Simulation summary

DFT-r2SCAN predicts that TlIO3 (R3m) has a conventional cell volume (hexagonal axes) of 278.3 Å³, a number of formula units Z of 3 and a volume per atom of 18.55 Å³.
DFT-r2SCAN gives tetragonal La2Pd4Si3Sn (No. 115) a unit cell volume of 194.2 Å³ and a number of formula units Z of 1.
DFT-r2SCAN gives orthorhombic BiGaS4 (No. 65) a unit cell volume (Z = 2) of 276.5 Å³.
r²SCAN+D3(BJ) predicts that trigonal As2O6Ra (No. 162) has a unit cell volume (Z = 1) of 125.3 Å³.